First-principles data

When holes in CdPdF6 (space group R-3) is calculated with HSE06 with spin–orbit coupling, the Seebeck coefficient at 900 K (doping 1e+18 per cm³) is 862 μV/K, the Seebeck coefficient at 900 K (doping 1e+19 per cm³) is 664 μV/K, the Seebeck coefficient at 900 K (doping 1e+20 per cm³) is 466 μV/K and the Seebeck coefficient at 900 K (doping 1e+21 per cm³) is 267 μV/K.